RuRh3Ga4 [P4/mmm] | DFT (r2SCAN) | volume of the unit cell (Z = 1): 107.8 Å³ | volume per atom: 13.47 Å³
ZnCd5Se6 [#156] | BEEF-vdW | volume of the conventional unit cell (12 atoms): 353.5 Å³ | volume per atom: 29.46 Å³